Computed values

| compound | space group | method | total spin moment [μB per formula unit] |
|---|---|---|---|
| Mn2C | Pnnm | r2SCAN | 5.31 |
| NbRhO4 | Pbcn | r²SCANh | 0.00 |